{"compound": "NiVO2", "space_group": "P21/m", "method": "r²SCAN", "largest atomic moment [μB]": 1.45, "magnetisation [T]": 0.27, "size of the spin polarisation at Fermi level [%]": 100, "lead of parallel spins over the best other order [meV per magnetic atom]": -37}
{"compound": "Sr2Pd6GeSb", "space_group": "C2/m", "method": "r²SCAN", "states at the Fermi level [per eV per atom]": 0.42}